Y$_{3}$Rh$_{2}$IrIn$_{3}$ [P$\bar{6}$2m, #189] was studied in DFT-r2SCAN, where its PDOS(E$_{F}$) of yttrium 4d orbitals per eV per atom of Y equals 0.64, its PDOS(E$_{F}$) of rhodium 4d orbitals per eV per atom of Rh equals 0.38, its PDOS(E$_{F}$) of iridium 5d orbitals per eV per atom of Ir equals 0.49, its PDOS(E$_{F}$) of indium 5s orbitals per eV per atom of In equals 0.039 and its PDOS(E$_{F}$) of indium 5p orbitals per eV per atom of In equals 0.54.
Within r²SCAN+rVV10 with HSE06 band edges, Pm-3m MgPd(110) on P42/mnm GeO2(110) (remark: this method failed a lab check: a barrier's change between two metals on one substrate) is found to have an E$_{c}$ − E$_{F}$ at the interface of 0.112 eV and an E$_{F}$ − E$_{v}$ at the interface of 3.64 eV.
BiSbTe$_{2}$S [R3m, #160] was studied in r²SCAN + SOC (remark: The undoped crystal's own electrons and holes change the coefficient by 10 μV/K or more up to 10¹⁸ per cm³ at 300 K, up to 10¹⁹ at 600 K and up to 10²⁰ at 900 K, and the second set's often at heavier doping and lower temperature too. Those values hang on the gap, and on giving electrons and holes the same relaxation time. r2SCAN usually makes a gap too narrow. HSE06 gives these bands a gap of 0.05 eV), where its σ/τ (undoped, 600 K) equals 0.74 ×10¹⁸ per Ω m s and its σ/τ (undoped, 900 K) equals 2.3 ×10¹⁸ per Ω m s.
Mg$_{3}$HfZr$_{2}$N$_{6}$ [C2/m, #12] was studied in DFT-r2SCAN, where its elastic constant C$_{44}$ equals 109 GPa, its elastic constant C$_{55}$ equals 168 GPa, its elastic constant C$_{66}$ equals 171 GPa, its elastic constant C$_{15}$ equals -5.0 GPa, its elastic constant C$_{25}$ equals 20.9 GPa and its elastic constant C$_{35}$ equals 44.4 GPa.
Within DFT-PBEsol, KLiY$_{2}$Ge$_{2}$S$_{6}$ [P2$_{1}$/m, #11] is found to have a volumetric mass density of 3.38 g/cc and an energy above the convex hull of competing phases of 48 meV atom⁻¹.
Within DFT (LDA), Al$_{3}$Ni$_{4}$ [I4/mmm, #139] (remark: doubtful: it includes the strain energy of another functional's geometry) is found to have an enthalpy of formation of -0.45 eV/atom.
KLi$_{6}$TaO$_{6}$ [R$\bar{3}$m, #166] was studied in DFT-r2SCAN, where its static dielectric constant ε$_{0}$ equals 11.1.
RbCoMoCl6 [C2] was studied in r²SCAN+U+rVV10, where its magnetic moment at the Co site equals 2.67 Bohr magnetons and its magnetic moment at the Mo site equals -2.15 Bohr magnetons.